{"formula": "RbLaTeSe", "sg": "R3m", "xc": "r2SCAN+rVV10", "ΔE_hull [meV atom⁻¹]": 11, "E_coh per atom [eV/atom]": 4.47, "ρ_calc [g/cm³]": 4.85, "formation energy with SOC [eV/atom]": -1.903}
{"formula": "Cs5Mg2Bi3 intermetallic", "sg": "Cmcm, no. 63", "case": "temperature: 300", "xc": "Boltzmann equation in PET-MAD, on a structure that the potential relaxed and DFT didn't", "average lattice thermal conductivity at room temperature from the Boltzmann transport equation with a machine-learned potential [W m⁻¹ K⁻¹]": 0.37, "BTE-calculated κ_latt in the direction of easiest heat flow at room temperature (ML interatomic potential) [W m⁻¹ K⁻¹]": 0.55, "lattice contribution to the thermal conductivity at room temperature, minimized over direction (Boltzmann equation, ML interatomic potential) [W m⁻¹ K⁻¹]": 0.28, "max-to-min anisotropy ratio of the phonon thermal conductivity at room temperature from BTE calculations with a machine-learned force field": 2.00, "average lattice thermal conductivity without isotope scattering at room temperature from the Boltzmann transport equation with a machine-learned interatomic potential [W m⁻¹ K⁻¹]": 0.38, "MLIP-predicted mean relative line width of the phonon modes at room temperature from the Peierls-Boltzmann equation [%]": 3.78}
{"formula": "Na2Cu(CO3)(SO4)", "sg": "P21/m, no. 11", "xc": "r2SCAN shifted to the HSE06 gap", "absorption threshold for vertical transitions at α = 1 μm⁻¹ [eV]": 4.15, "calculated absorption edge offset above Eg [eV]": 0.47, "absorption threshold for vertical transitions at α = 10 μm⁻¹ [eV]": 5.33, "optical absorption coefficient for vertical transitions at a wavelength of 589 nm [per μm]": 0.00, "limiting efficiency of a 0.5-micrometre-thick solar cell based on the direct absorption spectrum [%]": 0.0}
{"formula": "rubidium platinum oxide (Rb2PtO2)", "sg": "I4/mmm, no. 139", "xc": "DFT (r2SCAN)", "average net Bader charge per Rb atom [e]": 0.84, "average net Bader charge per Pt atom [e]": 0.38, "average net Bader charge per O atom [e]": -1.03}
{"formula": "MnIn5Br8", "sg": "R3m", "xc": "r2SCAN+U+rVV10", "magnetization M [μ_B/atom]": 0.3}
{"formula": "La3Mg2Ga intermetallic", "sg": "Cmmm, no. 65", "xc": "DFT (r2SCAN)", "modulus of the gallium nuclear quadrupole coupling e²Qq/h [MHz]": 5.35, "highest ν_NQR(Ga) [MHz]": 2.84}
{"formula": "Cd3BeSe4", "sg": "P-43m", "case": "Se on Cd's site", "xc": "r2SCAN+rVV10 with HSE06 band edges", "unpaired-spin count for q = +2": 0.00, "unpaired-spin count for q = +1": 1, "unpaired-spin count for q = 0": 0.00, "unpaired-spin count for q = -2": 0.00}
{"formula": "(-112)-oriented NaLuP2S6 surface", "sg": "P-1, no. 2", "case": "terminated by S (out of 3 S), with S, 2 S (out of 3 S) and S beneath, from the bulk band edges", "xc": "DFT (r2SCAN)", "E_vac − E_CBM [eV]": 3.5}
{"formula": "Zr0.6Si0.4O1.45N0.36 in contact with 4H-SiC", "xc": "r2SCAN with hybrid band edges", "remark": "a learned potential made the glass; this method failed a lab check: barrier for electrons", "electron tunneling barrier [eV]": 0.931}
{"formula": "K4GeO3(NH2)2", "sg": "P21/c, no. 14", "xc": "r2SCAN + spin-orbit coupling", "hole-band spin splitting [meV]": 0.00, "valence-band linear Rashba/Dresselhaus spin-splitting coefficient [eV Å]": 0.00, "conduction-band spin splitting [meV]": 0.00, "k-linear conduction-band spin-splitting coefficient [eV Å]": 0.00}
{"formula": "La4AsSe3", "sg": "R-3m, no. 166", "xc": "DFT-PBEsol", "atomic volume [Å3/atom]": 28}
{"formula": "MnNbSe4", "sg": "C2/m", "xc": "hybrid DFT (HSE06)", "calculated band gap Eg [eV]": 0.0}
{"formula": "CdZnTe2(001) with a VPt2 overlayer", "xc": "DFT (r2SCAN)", "γ_int [J m⁻²]": 1.14}
{"formula": "dysprosium cobalt carbide (DyCoC)", "sg": "P42/mmc, no. 131", "xc": "DFT (r2SCAN)", "atomic volume [Å3/atom]": 15}
{"formula": "LaNiCu2Zn intermetallic", "sg": "Imm2, no. 44", "xc": "DFT (r2SCAN)", "orbital-resolved DOS at EF for La 5d (eV⁻¹ per La atom)": 0.74, "orbital-resolved DOS at EF for La 4f (eV⁻¹ per La atom)": 0.087, "orbital-resolved DOS at EF for Ni 3d (eV⁻¹ per Ni atom)": 0.48, "orbital-resolved DOS at EF for Cu 3d (eV⁻¹ per Cu atom)": 0.10, "orbital-resolved DOS at EF for Zn 3d (eV⁻¹ per Zn atom)": 0.009}
{"formula": "Mg2Ga intermetallic", "sg": "P-62m, no. 189", "case": "(10-10) surface plane, 18.7-Å-thick slab", "xc": "PBEsol+D3(BJ)", "D(E) averaged from about 0.2 eV below to about 0.2 eV above EF [states/eV per atom]": 0.398}
{"formula": "calcium palladium oxide (Ca3PdO4)", "sg": "Cmce, no. 64", "xc": "the Bethe-Salpeter equation (on r2SCAN's bands)", "BSE binding energy of the lowest singlet exciton [eV]": 1.079, "E(first bright exciton) − E(S1) [meV]": 656, "offset above S1 of the lowest singlet exciton that is not optically dark [meV]": 656, "first bright exciton's total oscillator strength [per nm³]": 2.42, "f_osc (first bright exciton, optimal polarization) [per nm³]": 7.2, "exciton singlet–triplet splitting [meV]": 416.6}
{"formula": "Fm-3m PtSn2(111) on C2/c Y2SiO5(11-1)", "xc": "r2SCAN+rVV10 with HSE06 band edges", "remark": "this method failed a lab check: a barrier's change between two metals on one substrate", "n-type SBH [eV]": 2.41, "p-type SBH [eV]": 4.15}
{"formula": "C9H10ClNO3", "sg": "Cc, no. 9", "xc": "r2SCAN+rVV10", "ΔE_hull [meV atom⁻¹]": 227, "E_coh per atom [eV/atom]": 4.82, "ρ_calc [g/cm³]": 1.62}
{"formula": "strontium protactinium plutonium arsenide (Sr3Pa2PuAs6)", "sg": "C2/m, no. 12", "xc": "r2SCAN+rVV10", "saturation magnetic polarisation Js [T]": 0.21, "spin polarisation at the Fermi level [%]": 89}
{"formula": "erbium iron germanide (ErFe4Ge2)", "sg": "P42/mnm, no. 136", "xc": "DFT (r2SCAN)", "orbital-resolved DOS at EF for Er 5d (eV⁻¹ per Er atom)": 0.36, "orbital-resolved DOS at EF for Fe 3d (eV⁻¹ per Fe atom)": 0.55, "orbital-resolved DOS at EF for Ge 4s (eV⁻¹ per Ge atom)": 0.020, "orbital-resolved DOS at EF for Ge 4p (eV⁻¹ per Ge atom)": 0.31}
{"formula": "BaSe3(100) [P-421m] on top of AuBr(001) [P42/ncm]", "xc": "r2SCAN+rVV10 with HSE06 band edges", "ΔEv (BaSe3 relative to AuBr) [eV]": 0.08, "ΔEc (BaSe3 relative to AuBr) [eV]": -0.57}
{"formula": "yttrium neptunium oxide (Y6NpO12)", "sg": "R-3, no. 148", "xc": "DFT (r2SCAN)", "calculated smallest valence-to-conduction band separation at the same k-point [eV]": 2.25, "calculated Eg (with SOC) [eV]": 1.88}
{"formula": "RhAl2 intermetallic", "sg": "I4/mmm, no. 139", "xc": "DFT (r2SCAN)", "number of 4d electrons per rhodium atom in filled states": 8.5, "barycentre of the filled part of the Rh 4d band referenced to the Fermi energy [eV]": -3.31, "number of 3p electrons per aluminum atom in filled states": 2.1, "barycentre of the filled part of the Al 3p band referenced to the Fermi energy [eV]": -4.47}